tetragonal VSn [No. 139]
functional: DFT (PBEsol)
conventional cell volume (Z = 4): 148.9 Å³